Computed values

r2SCAN, harmonic run on AlCdSbTe [Pca2₁, orthorhombic] finished: ratio of the frequencies just above and just below the lowest phonon gap in r2SCAN (1 for a gapless spectrum) = 1.09, phonon zero-point energy computed with the r2SCAN functional = 27.4 meV/atom, r2SCAN vibrational entropy at 298 K = 160.0 J/(mol K)
r2SCAN, harmonic run on hexagonal antiperovskite Ba₃SbN finished: ratio of the frequencies just above and just below the lowest phonon gap in r2SCAN (1 for a gapless spectrum) = 1.25, phonon zero-point energy computed with the r2SCAN functional = 22.8 meV/atom, r2SCAN vibrational entropy at 298 K = 227.0 J/(mol K)
r2SCAN, harmonic run on SrHf4N6 [Cmcm] finished: ratio of the frequencies just above and just below the lowest phonon gap in r2SCAN (1 for a gapless spectrum) = 1.04, phonon zero-point energy computed with the r2SCAN functional = 64.0 meV/atom, r2SCAN vibrational entropy at 298 K = 233 J/(mol K)
r2SCAN, harmonic run on Ta₅W₅Mo₂ intermetallic [P4/mmm, tetragonal] finished: ratio of the frequencies just above and just below the lowest phonon gap in r2SCAN (1 for a gapless spectrum) = 1, phonon zero-point energy computed with the r2SCAN functional = 30.5 meV/atom, r2SCAN vibrational entropy at 298 K = 391 J/(mol K)
r2SCAN, harmonic run on Cu₃Sn intermetallic [P6₃/mmc, hexagonal] finished: ratio of the frequencies just above and just below the lowest phonon gap in r2SCAN (1 for a gapless spectrum) = 1, phonon zero-point energy computed with the r2SCAN functional = 24.6 meV/atom, r2SCAN vibrational entropy at 298 K = 153.6 J/(mol K)
r2SCAN, harmonic run on yttrium tantalum nitride Y₅TaN₆ [C2/m, monoclinic] finished: ratio of the frequencies just above and just below the lowest phonon gap in r2SCAN (1 for a gapless spectrum) = 1.09, phonon zero-point energy computed with the r2SCAN functional = 57.3 meV/atom, r2SCAN vibrational entropy at 298 K = 252 J/(mol K)
r2SCAN, harmonic run on Li₁₀BaMg₂ intermetallic [Fmmm, orthorhombic] finished: ratio of the frequencies just above and just below the lowest phonon gap in r2SCAN (1 for a gapless spectrum) = 1, phonon zero-point energy computed with the r2SCAN functional = 35.8 meV/atom, r2SCAN vibrational entropy at 298 K = 400 J/(mol K)
r2SCAN, harmonic run on orthorhombic-I HfO2 [Pbca] finished: ratio of the frequencies just above and just below the lowest phonon gap in r2SCAN (1 for a gapless spectrum) = 1, phonon zero-point energy computed with the r2SCAN functional = 68.6 meV/atom, r2SCAN vibrational entropy at 298 K = 55.5 J/(mol K); vs experiment: HfO2 (phase not stated): standard entropy = 59.3 J/(mol K) (298 K)
r2SCAN, harmonic run on Hf2Nb2Fe4Ge3Si4 [I4/mmm] finished: ratio of the frequencies just above and just below the lowest phonon gap in r2SCAN (1 for a gapless spectrum) = 1.2, phonon zero-point energy computed with the r2SCAN functional = 41.9 meV/atom, r2SCAN vibrational entropy at 298 K = 398 J/(mol K)
r2SCAN, harmonic run on platinum tin oxide PtSnO₄ [I4₁md, tetragonal] finished: ratio of the frequencies just above and just below the lowest phonon gap in r2SCAN (1 for a gapless spectrum) = 1.65, phonon zero-point energy computed with the r2SCAN functional = 74.2 meV/atom, r2SCAN vibrational entropy at 298 K = 107.4 J/(mol K)
r2SCAN, harmonic run on Ni₄SiB [Pnma, orthorhombic] finished: ratio of the frequencies just above and just below the lowest phonon gap in r2SCAN (1 for a gapless spectrum) = 1.14, phonon zero-point energy computed with the r2SCAN functional = 49.6 meV/atom, r2SCAN vibrational entropy at 298 K = 144.0 J/(mol K), harmonic vibrational heat capacity per unit volume at 298 K calculated with r2SCAN = 3.65 MJ/(m³·K)
r2SCAN, harmonic run on BiPbOF₃ [P4/nmm, tetragonal] finished: ratio of the frequencies just above and just below the lowest phonon gap in r2SCAN (1 for a gapless spectrum) = 1, phonon zero-point energy computed with the r2SCAN functional = 33.4 meV/atom, r2SCAN vibrational entropy at 298 K = 207.6 J/(mol K)
harmonic phonons (r2SCAN, with PBEsol+U's Born charges) run on lithium nickel fluoride Li₂Ni₃F₈ [C2/m, monoclinic] finished: ratio of the frequencies just above and just below the lowest phonon gap in r2SCAN (1 for a gapless spectrum) = 1, phonon zero-point energy computed with the r2SCAN functional = 56.5 meV/atom, r2SCAN vibrational entropy at 298 K = 272 J/(mol K), constant-volume heat capacity at 298 K (r2SCAN, harmonic approximation) = 266 J/(mol K)
r2SCAN, harmonic run on hafnium zirconium carbide Hf₄ZrC₄ [C2/m, monoclinic] finished: ratio of the frequencies just above and just below the lowest phonon gap in r2SCAN (1 for a gapless spectrum) = 1.82, phonon zero-point energy computed with the r2SCAN functional = 63.2 meV/atom, r2SCAN vibrational entropy at 298 K = 190.8 J/(mol K)
r2SCAN, harmonic run on SnOF₂ [C2/c, monoclinic], element: Sn finished: ratio of the frequencies just above and just below the lowest phonon gap in r2SCAN (1 for a gapless spectrum) = 1.44, phonon zero-point energy computed with the r2SCAN functional = 58.8 meV/atom, r2SCAN vibrational entropy at 298 K = 90.0 J/(mol K), Sn phonon band center from r2SCAN = 212 cm-1, Sn-sublattice mean force constant at the r2SCAN level = 478 N/m, r2SCAN rms vibrational amplitude of Sn per Cartesian direction at 0 K = 0.0325 Å
r2SCAN+rVV10, harmonic run on InSbSe [Pnma, orthorhombic] finished: ratio of the frequencies just above and just below the lowest phonon gap in r2SCAN (1 for a gapless spectrum) = 1.23, phonon zero-point energy computed with the r2SCAN functional = 22.5 meV/atom, r2SCAN vibrational entropy at 298 K = 128.4 J/(mol K)
r2SCAN, harmonic run on MgFeIr intermetallic [Cmcm, orthorhombic] finished: ratio of the frequencies just above and just below the lowest phonon gap in r2SCAN (1 for a gapless spectrum) = 1, phonon zero-point energy computed with the r2SCAN functional = 34.8 meV/atom, r2SCAN vibrational entropy at 298 K = 91.8 J/(mol K)
r2SCAN, harmonic run on aluminum arsenate (AlAsO₄) [Cmmm, orthorhombic] finished: ratio of the frequencies just above and just below the lowest phonon gap in r2SCAN (1 for a gapless spectrum) = 1, phonon zero-point energy computed with the r2SCAN functional = 91.0 meV/atom, r2SCAN vibrational entropy at 298 K = 69.6 J/(mol K)
r2SCAN+rVV10, harmonic run on Al₂SiTe [I4̄2d, tetragonal] finished: ratio of the frequencies just above and just below the lowest phonon gap in r2SCAN (1 for a gapless spectrum) = 1.05, phonon zero-point energy computed with the r2SCAN functional = 43.6 meV/atom, r2SCAN vibrational entropy at 298 K = 114.0 J/(mol K)
r2SCAN+rVV10, harmonic run on SiS2-type beryllium chloride (BeCl2) finished: ratio of the frequencies just above and just below the lowest phonon gap in r2SCAN (1 for a gapless spectrum) = 1.25, phonon zero-point energy computed with the r2SCAN functional = 54.7 meV/atom, r2SCAN vibrational entropy at 298 K = 79.5 J/(mol K); vs experiment: standard entropy = 82.7 J/(mol K) (orthorhombic, 298 K)
r2SCAN, harmonic run on GaGeO3 [P-31m] finished: ratio of the frequencies just above and just below the lowest phonon gap in r2SCAN (1 for a gapless spectrum) = 1.17, phonon zero-point energy computed with the r2SCAN functional = 73.5 meV/atom, r2SCAN vibrational entropy at 298 K = 84.0 J/(mol K)
r2SCAN, harmonic run on calcium indium nitride Ca₂InN [Cmcm, orthorhombic] finished: ratio of the frequencies just above and just below the lowest phonon gap in r2SCAN (1 for a gapless spectrum) = 1, phonon zero-point energy computed with the r2SCAN functional = 39.2 meV/atom, r2SCAN vibrational entropy at 298 K = 124.8 J/(mol K)
r2SCAN, harmonic run on Sr₂OCN₂ [R3̄m, rhombohedral] finished: ratio of the frequencies just above and just below the lowest phonon gap in r2SCAN (1 for a gapless spectrum) = 1.56, phonon zero-point energy computed with the r2SCAN functional = 77.9 meV/atom, r2SCAN vibrational entropy at 298 K = 141.6 J/(mol K)
r2SCAN+rVV10, harmonic run on barium aluminum germanide BaAlGe [P6̄m2, hexagonal] finished: ratio of the frequencies just above and just below the lowest phonon gap in r2SCAN (1 for a gapless spectrum) = 1.57, phonon zero-point energy computed with the r2SCAN functional = 27.6 meV/atom, r2SCAN vibrational entropy at 298 K = 118.5 J/(mol K)